Calculated properties

Compound & Space group & Functional & Result \\
\hline
InCd2Ca3 & Cmmm & r2SCAN & bulk resistivity times mean free path along the axis where the product is largest 13.3 ×10⁻¹⁶ Ω m² \\
SnCdRb2Te4 & I-42m & HSE06 & calculated band-gap energy 1.59 eV \\
Zn3ZrSc2 & P4/mmm & r2SCAN & bulk resistivity times mean free path along the axis where the product is largest 21.4 ×10⁻¹⁶ Ω m²; spin polarisation of the current -21 % \\
FeY2B10 & Pbam & r2SCAN & bulk modulus K 187 GPa \\